Calculated properties

Crystal & Symmetry & Case & Functional & Remark & Result \\
\hline
orthorhombic Sr$_2$Au$_2$Sn & Immm, No. 71 & - & r2SCAN, harmonic & - & top of the phonon spectrum by r2SCAN 145 cm⁻¹; lowest phonon among the waves that double the cell (negative if imaginary) by r2SCAN 38 cm⁻¹; ratio of the lowest phonon gap's upper edge to its lower by r2SCAN (1 if there is no gap) 1.00 \\
TiSi3C4 & Amm2 & -1% biaxial strain in the (001) plane & DFT (r2SCAN) & - & lowest optical phonon at the zone centre (negative if imaginary) 193.0 cm⁻¹; mean lattice thermal conductivity at 300 K 139.3 W/(m K); mean lattice thermal conductivity at 300 K with a single isotope of each element 155.4 W/(m K) \\
cubic Zn$_3$GeN & Pm$\bar{3}$m, No. 221 & - & hybrid DFT (HSE06) & - & calculated band gap 0.00 eV \\
hexagonal Y$_6$PdGe$_2$ & P$\bar{6}$2m, No. 189 & - & DFT (r2SCAN) & - & volume 25.9 Å³/atom \\
Ruddlesden-Popper Sr$_2$TiO$_4$ & I4/mmm, No. 139 & substitutional scandium on the titanium site (Sc$_\text{Ti}$) & the study of a defect (r2SCAN, against HSE06's band edges, with one trapped carrier's self-interaction removed) & - & defect's formation energy in mid-gap, under the growth that favours it 0.04 eV; defect's formation energy in mid-gap on its cheapest site, under the growth that favours it 0.04 eV \\
monoclinic TaVMnCo$_2$NiSb$_3$ & Cm, No. 8 & - & DFT (r2SCAN) & - & net moment 0.67 μB/atom \\
monoclinic As$_4$Se$_3$Te$_3$ & Cm, No. 8 & -3% equibiaxial strain in (100) & rVV10 & - & lowest optical phonon at the zone centre (negative if imaginary) 33.54 cm⁻¹ \\
tetragonal Y$_2$Pd$_3$PtAl$_4$ & P$\bar{4}$m2, No. 115 & - & DFT (r2SCAN) & - & interband ε2 (0.5 eV) 92; interband ε2 (0.75 eV) 41; interband ε2 (1 eV) 24; interband ε2 (1.25 eV) 17; interband ε2 (1.5 eV) 15; interband ε2 (2 eV) 8.1 \\
orthorhombic Ti$_3$O & Cmmm, No. 65 & - & DFT (r2SCAN) & - & electrons per atom (filled shells, Ti 3d) 2.9; band centre from the Fermi level (filled shells, Ti 3d) -1.58 eV; electrons per atom (filled shells, O 2p) 4.9; band centre from the Fermi level (filled shells, O 2p) -7.48 eV \\
orthorhombic Mg$_3$ZnSTe$_3$ & Pmm2, No. 25 & - & DFT (r2SCAN) & - & mean distance from Zn to its 4 nearest neighbours 2.650 Å \\
interface between Ta(110) and NaCl(001) (rock salt structure) & - & - & r2SCAN+rVV10 & - & spacing 2.96 Å \\
monoclinic Ag$_4$Au$_4$Al & Cm, No. 8 & +1% equibiaxial strain in (001) & DFT (r2SCAN) & - & volume 17.2 Å³/atom \\
PdPt2Cu & R-3m & - & DFT (r2SCAN) & - & field gradient Vzz (Pd) -1.43 ×10²¹ V/m²; field gradient's asymmetry (Pd) 0.00; quadrupole coupling size (Pd) 22.9 MHz; highest NQR line (Pd) 6.86 MHz; field gradient Vzz (Cu) -2.20 ×10²¹ V/m²; field gradient's asymmetry (Cu) 0.00 \\
LiSr2Ge3 & Fmmm & holes & HSE06 + spin-orbit coupling & - & Seebeck coefficient at 600 K (doping 1e+18 per cm³) -13 μV/K; Seebeck coefficient at 600 K (doping 1e+19 per cm³) -13 μV/K; Seebeck coefficient at 600 K (doping 1e+20 per cm³) -11 μV/K; Seebeck coefficient at 600 K (doping 1e+21 per cm³) 7 μV/K \\
orthorhombic BaCa$_2$Au$_4$ & Immm, No. 71 & - & DFT (r2SCAN) & - & elastic constant (C44) 23.9 GPa; elastic constant (C55) 14.6 GPa; elastic constant (C66) 27.7 GPa \\
orthorhombic La$_2$TiO$_5$ & Pnma, No. 62 & substitutional manganese on the titanium site (Mn$_\text{Ti}$) & r2SCAN with HSE06 band edges & further charges may be stable & transition level above valence band (0/-1) 2.55 eV; transition level below conduction band (0/-1) 2.57 eV; transition level above valence band (-1/-2) 3.26 eV; transition level below conduction band (-1/-2) 1.86 eV \\
monoclinic Tl$_2$Zr$_2$SnSe$_6$ & C2/m, No. 12 & - & r2SCAN+rVV10 & - & calculated band gap 1.14 eV \\
tetragonal Ba$_2$Au$_4$Zn$_3$In & P$\bar{4}$m2, No. 115 & - & DFT (r2SCAN) & - & elastic constant (C11) 91.0 GPa; elastic constant (C12) 38.8 GPa; elastic constant (C13) 58.7 GPa; elastic constant (C33) 81.1 GPa; elastic constant (C44) 21.0 GPa; elastic constant (C66) 4.4 GPa \\
orthorhombic Na$_2$AgAs & Cmcm, No. 63 & - & DFT (r2SCAN) & - & bulk over shear modulus 1.73; longitudinal sound speed 3.69 km/s; transverse sound speed 2.11 km/s; mean sound speed 2.35 km/s; Debye temperature 247 K; minimum lattice thermal conductivity 0.55 W/(m K) \\
tetragonal Zr$_2$Co$_2$Al & P4/mbm, No. 127 & - & DFT (r2SCAN) & - & net moment 0.00 μB/atom \\
rhombohedral CdYAsSe & R3m, No. 160 & - & r2SCAN+rVV10 & - & energy of formation -0.98 eV/atom \\
2H-ScCuO$_2$ & P6$_3$/mmc, No. 194 & +2% axial strain along [0001] at fixed cross-section & DFT (PBEsol) & - & static permittivity 14.2 \\
tetragonal LiMg$_2$AlSe$_4$ & I$\bar{4}$2m, No. 121 & - & hybrid DFT (HSE06) & - & calculated least direct gap 3.83 eV; calculated band gap with spin-orbit coupling 3.72 eV; density 3.32 g/cm³; energy above competing phases 5 meV/atom \\
tetragonal MnFeNi$_{14}$ & P4/mmm, No. 123 & - & r2SCAN + spin-orbit coupling & - & spin magnetisation 1.10 T \\